DFT results

DFT-LDA predicts that hexagonal AgZn$_5$ (space group P$\bar{6}$2m) has a volume of 13.5 Å³ per atom.